Calculated properties

Within r2SCAN, Mg5 O9 V4 in P-31m is found to have a unit cell volume of 343.8 Å³ and a number of formula units Z of 2.
Within r2SCAN+rVV10, Ga1 Li1 Rb2 Sb2 in Ibam is found to have a cell volume V of 763.0 Å³ and a number of formula units Z of 4.
Within BEEF-vdW, Bi1 Cu2 In3 in Fmm2 is found to have a cell volume (Z = 4) of 539.7 Å³.
Ag2 Bi1 Cl6 Tl1 in R-3 was studied in r2SCAN, where its cell volume (hexagonal axes, Z = 3) equals 936.7 Å³.